Calculated properties

Within HSE06, Eu4SSe2Te (Cmmm) (remark: doubtful) is found to have a calculated bandgap of 0.91 eV.
Y3PdIn5 (P-62m) (under uniaxial strain of +1.5% in the [1-100] direction) was studied in HSE06, where its calculated bandgap equals 0.00 eV.